Computed values

I4InNp (C2/c) | r²SCAN+rVV10 | crystal binding energy relative to isolated atoms: 3.29 eV per atom | mass density: 5.37 g/cm^3 | formation energy with SOC: -1.005 eV per atom
Nb3SI3Br3Cl (P3m1) | r²SCAN+rVV10 | crystal binding energy relative to isolated atoms: 4.10 eV per atom | mass density: 5.31 g/cm^3 | formation energy with SOC: -1.048 eV per atom
Tl2CeNp2S6 (C2/m) | r²SCAN+rVV10 | crystal binding energy relative to isolated atoms: 5.03 eV per atom | mass density: 6.32 g/cm^3 | formation energy with SOC: -1.562 eV per atom